r2SCAN predicts that Ti5N6 (C2/m) has an average interband ε_2 from 800 to 2500 nm of 8.4, an average C_abs/V of a small sphere in water (λ = 700–1350 nm) of 15.1 μm² per μm³ and an average C_abs/V of a small sphere in water (λ = 400–700 nm) of 13.4 μm² per μm³.
r2SCAN gives NiZr2P (P2_1/m) an average interband ε_2 from 800 to 2500 nm of 33.0, an average C_abs/V of a small sphere in water (λ = 700–1350 nm) of 6.6 μm² per μm³ and an average C_abs/V of a small sphere in water (λ = 400–700 nm) of 13.9 μm² per μm³.